Calculated properties

Crystal, Space group, Method, Formation energy relative to the convex hull [meV/atom], E_coh [eV atom⁻¹], DOS at the Fermi level [per eV per atom], γ_bare [mJ/(mol K²)], D_calc [g/cc], ΔHf (incl. SOC) [eV atom⁻¹]
Co5RhPt2, I4mm, r²SCAN, 34, 5.13, 0.53, 10.00, 12.94, -0.065
CrMn2Te4, No. 74, r2SCAN+rVV10, 53, 3.40, 0.33, 5.53, 6.24, -0.439